- ScLa4Te5 (R-3m, #166): r²SCAN+rVV10 electric field gradient (EFG) V_zz at scandium nuclei -0.05 ×10²¹ V/m², asymmetry parameter of the electric field gradient at Sc 0.00, magnitude of C_Q(Sc) 0.266 MHz, Sc NQR frequency ν_NQR (highest line) 0.057 MHz
- TiSrO3 (Imma, #74): DFT-r2SCAN electric field gradient (EFG) V_zz at strontium nuclei -0.53 ×10²¹ V/m², asymmetry parameter of the electric field gradient at Sr 0.47, magnitude of C_Q(Sr) 3.91 MHz, Sr NQR frequency ν_NQR (highest line) 0.640 MHz, electric field gradient (EFG) V_zz at titanium nuclei 0.089 ×10²¹ V/m², asymmetry parameter of the electric field gradient at Ti 0.14
- cubic Laves phase Mg2Th: DFT-r2SCAN electric field gradient (EFG) V_zz at thorium nuclei 0.00 ×10²¹ V/m², electric field gradient (EFG) V_zz at magnesium nuclei 0.87 ×10²¹ V/m², asymmetry parameter of the electric field gradient at Mg 0.00, magnitude of C_Q(Mg) 4.19 MHz, Mg NQR frequency ν_NQR (highest line) 1.26 MHz
- Au2BaF12 (P1, #1): r²SCAN+rVV10 electric field gradient (EFG) V_zz at barium nuclei 2.17 ×10²¹ V/m², asymmetry parameter of the electric field gradient at Ba 0.60, magnitude of C_Q(Ba) 12.4 MHz, Ba NQR frequency ν_NQR (highest line) 6.55 MHz